## Ca4PBiO (I4mm)
r²SCAN results
cell volume V (14 atoms): 341.4 Å³

## In$_2$Ga$_2$As$_3$Sb (Pmm2, orthorhombic)
GGA-PBEsol results
cell volume V (8 atoms): 215.0 Å³

## BaGd$_2$O$_3$ (P-3m1, trigonal)
GGA-PBEsol results
remark: not the ground state
cell volume V (6 atoms): 95.22 Å³

## Sn$_2$Te$_2$SSe (Cm, monoclinic)
PBE+D3(BJ) results
cell volume V: 323.7 Å³
number of formula units Z: 2
volume per atom: 26.97 Å³

## La$_3$Pd$_2$ZnIn$_3$ (P-62m, hexagonal)
r²SCAN results
cell volume V (9 atoms): 219.1 Å³

## In$_3$Ga$_3$As$_4$P$_2$ (P3m1, trigonal)
vdW-DF-cx results
cell volume V: 305.1 Å³
number of atoms in the cell: 12
volume per atom: 25.42 Å³

## Ta2NiPt3 (Pmmm)
r²SCAN results
cell volume V: 181.7 Å³
number of formula units Z: 2

## Sn$_7$Si$_5$ (Cm, monoclinic)
AM05 results
cell volume V: 682.8 Å³
number of atoms in the cell: 24
volume per atom: 28.45 Å³